HgCs₂S₂ (I4/mmm) was studied in AFQMC on cohesion (against r2SCAN+rVV10), where its AFQMC correction to the cohesive energy equals -0.08 eV per atom. scheelite-type barium tungstate (I4₁/a) was studied in AFQMC on cohesion (against r2SCAN), where its AFQMC correction to the cohesive energy equals 0.00 eV per atom.